IrCo2Pt (P4/nmm), (100) surface, 7.4 Å film by HSE06 hybrid DFT (remark: doubtful: it includes the strain energy of another functional's geometry) → E_surf 1.94 J m⁻²
BaSc2Si3O10 (P21/m), Al on Si's site, site 2e at 0.43 0.25 0.01, in the growth that favours it most by r2SCAN with HSE06 band edges (remark: further charges may be stable) → ΔEf(q = 0) with the Fermi energy at the VBM 1.93 eV, ΔEf(q = -1) with the Fermi energy at the VBM 3.23 eV
FeB2 (Pnma) by r2SCAN meta-GGA → Fe-projected mean phonon frequency 345 cm-1, B-projected mean phonon frequency 581 cm-1
Ti3B2 (P4/mbm), (110) slab, outermost layer a half-occupied layer of Ti, subsurface Ti by r2SCAN meta-GGA → outward relaxation of surface Ti atoms relative to the slab center -0.05 angstrom
Re2FeSn (F-43m), (331) slab by r2SCAN meta-GGA → E_surf 1.34 J m⁻²
NaBiMgS3 (P21/m) by HSE06 hybrid DFT → calculated minimum vertical gap between the valence and conduction bands 2.42 eV, calculated fundamental gap including spin–orbit effects 1.66 eV, calculated direct band gap with SOC 1.66 eV
K2CuF4 (Cmce), (100) slab, outermost layer F, subsurface K, from the bulk band edges by r2SCAN meta-GGA → valence band maximum below the vacuum level 4.18 eV
Tl3PbU3Se8 (R-3m) by r2SCAN+rVV10 → U spin moment magnitude (with SOC) 2.09 Bohr magnetons, net spin moment μS from a spin-orbit calculation 6.65 μB per formula unit
TiAl/In2AsP (110) by r2SCAN with HSE06 band edges (remark: this method failed a lab check: a barrier's change between two contacts on one III–V crystal; this method failed a lab check: a barrier's change between two nitrides or other such compounds on Si or Ge) → n-type SBH -0.16 eV, p-type SBH 0.91 eV
orthorhombic Sr2ScGaO5, hole transport by HSE06 with spin–orbit coupling → thermopower at 600 K for a doping level of 1e+18 cm⁻³ 699 uV/K, thermopower at 600 K for a doping level of 1e+19 cm⁻³ 501 uV/K, thermopower at 600 K for a doping level of 1e+20 cm⁻³ 304 uV/K, thermopower at 600 K for a doping level of 1e+21 cm⁻³ 119 uV/K
ZnTe0.244Se0.756 (F-43m), disordered solid solution by HSE06 hybrid DFT → calculated fundamental gap including spin–orbit effects 2.06 eV, calculated bowing parameter b of the energy gap 1.14 eV, optical bowing coefficient including spin–orbit interaction 1.21 eV
CaMn2As2 (P-3m1) by r2SCAN meta-GGA → incompressibility 59 GPa
CaY2ZrO6 (R3), Zr vacancy, in the growth that favours it most by r2SCAN with HSE06 band edges → ΔEf(q = -3) with the Fermi energy at the VBM 12.71 eV, ΔEf(q = -4) with the Fermi energy at the VBM 15.22 eV
K3Tl3AgBr8 (C2/m) by r2SCAN+rVV10 → largest magnetic moment from the spin density integrated over an atomic sphere 0.32 Bohr magnetons
VTaCO (P-6m2) by DFT-LDA → density of electronic states g(E) within roughly 0.2 eV on either side of the Fermi level 0.711 states/eV per atom, average vF 3.007 10⁵ m/s
CdBr2/Mo0.5W0.5S2 bilayer by HSE06 with r2SCAN's spin-orbit shift → calculated energy gap of Mo0.5W0.5S2 2.05 eV, calculated energy gap of CdBr2 4.38 eV
LaZn2In2 (I4/mmm) by r2SCAN meta-GGA → incompressibility 70 GPa
HgGa4P4Se (R3m), at 300 K by r2SCAN meta-GGA → phonon frequency at 50% of cumulative κ_lat (grain size 100 nm) 94 cm-1, phonon frequency at 90% of cumulative κ_lat (grain size 100 nm) 165 cm-1
SrZn2Si2 (P4/nmm) by r2SCAN meta-GGA → Sr 4d partial density of states at the Fermi level per eV per Sr atom 0.13, Zn 3d partial density of states at the Fermi level per eV per Zn atom 0.013, Si 3p partial density of states at the Fermi level per eV per Si atom 0.31
KHfCl14 (P1) by r2SCAN+rVV10 → formation energy relative to the convex hull 107 meV/atom, cohesive energy (E_coh) 2.63 eV per atom, ρ 2.50 g cm⁻³, formation energy with SOC -1.002 eV per atom
amorphous Al–N (50 at.% Al and 50 at.% N), substitutional vanadium impurity at the Al site by HSE06 hybrid DFT (remark: this method missed its lab check in oxides; a learned potential made the glass) → standard deviation over sites of the vertical charge transition level above the VBM, charge +2 to +1 0.26 eV, standard deviation over sites of the vertical charge transition level above the VBM, charge +1 to 0 0.41 eV, standard deviation over sites of the vertical charge transition level above the VBM, charge 0 to +1 0.36 eV, standard deviation over sites of the vertical charge transition level above the VBM, charge -1 to 0 0.47 eV
BaPtZn (P-6m2), (11-20) surface, 13.2 Å film by r2SCAN+SOC → calculated band gap 0.00 eV
Zn3Cd5SeTe7 (Pmm2) by GGA-PBEsol → volume 31.0 A^3/atom
KScO2 (P63/mmc) by WC → volume 13.4 A^3/atom
MoV2S6 (R-3), with the lattice vectors of MoSn2S6 by PBEsol+DMFT → calculated band gap 0.00 eV
ZnTa2O6 (P321) by r2SCAN meta-GGA → elastic stiffness constant C11 331 GPa, elastic stiffness constant C12 152 GPa, elastic stiffness constant C13 165 GPa, elastic stiffness constant C33 345 GPa, elastic stiffness constant C44 125 GPa, elastic stiffness constant C14 4.0 GPa
Na2AgAsS4 (I-4) by r2SCAN+rVV10 → density of states effective mass for electrons 1.1 m_e, conduction band effective density of states Nc at 300 K 2.9e+19 cm⁻³, ΔE to next CB 1.96 eV, mh* 1.2 m_e, valence band DOS mass 1.4 m_e, 300 K effective density of valence-band states NV 4.1e+19 cm⁻³
ZnCoTe3O8 (C2) by r2SCAN+U → Vzz(Zn) 2.10 ×10²¹ V/m², electric field gradient asymmetry η at the zinc nucleus 0.83, magnitude of e²qQ/h at the Zn site 6.19 MHz, highest Zn NQR frequency 1.68 MHz, Vzz(Co) -6.98 ×10²¹ V/m², electric field gradient asymmetry η at the cobalt nucleus 0.62
paraelectric SbSI (Pnma), Cd_{Sb} center, substitution level 1/8 by r2SCAN+D3(BJ) → substitutional energy 0.58 eV
Y2ZrInN (P4/mmm) by r2SCAN meta-GGA → volume 20.9 A^3/atom
Zn4Cu3 (I4/mmm) by r2SCAN meta-GGA → volume 12.7 A^3/atom
La8Sn3Sb3 (C2) by r2SCAN+rVV10 → tin 5p occupation number per atom 3.0, band center ε_5p − EF of occupied Sn states -1.59 eV, antimony 5s occupation number per atom 1.5, band center ε_5s − EF of occupied Sb states -9.32 eV, antimony 5p occupation number per atom 3.6, band center ε_5p − EF of occupied Sb states -2.61 eV